Simulation summary

Q: What does r2SCAN+rVV10 give for ordered ZnIn<sub>0.5</sub>Ga<sub>0.5</sub>Cl<sub>3</sub> (space group C2/c)?
A: The V<sub>zz</sub> at the Zn nucleus is -4.87 ×10²¹ V/m², the asymmetry parameter η of the Zn EFG tensor is 0.10, the magnitude of the Zn quadrupole coupling constant is 14.4 MHz, the highest Zn NQR frequency is 4.30 MHz, the V<sub>zz</sub> at the In nucleus is -0.43 ×10²¹ V/m² and the asymmetry parameter η of the In EFG tensor is 0.49.

Task: estimate the r2SCAN+rVV10 result for C10H20MgO12 (space group P-1).
Answer: V<sub>zz</sub> at the Mg nucleus 0.77 ×10²¹ V/m², asymmetry parameter η of the Mg EFG tensor 0.34, magnitude of the Mg quadrupole coupling constant 3.72 MHz and highest Mg NQR frequency 1.09 MHz

Task: estimate the DFT (r2SCAN) result for Sr<sub>2</sub>NiSi<sub>3</sub> (space group Fmmm).
Answer: V<sub>zz</sub> at the Ni nucleus 4.06 ×10²¹ V/m², asymmetry parameter η of the Ni EFG tensor 0.19, magnitude of the Ni quadrupole coupling constant 15.9 MHz and highest Ni NQR frequency 8.01 MHz

Task: estimate the DFT (r2SCAN) result for YRh<sub>2</sub>Pd<sub>3</sub> (space group Cmmm).
Answer: V<sub>zz</sub> at the Y nucleus 7.47 ×10²¹ V/m², asymmetry parameter η of the Y EFG tensor 0.16, V<sub>zz</sub> at the Rh nucleus 3.80 ×10²¹ V/m² and asymmetry parameter η of the Rh EFG tensor 0.66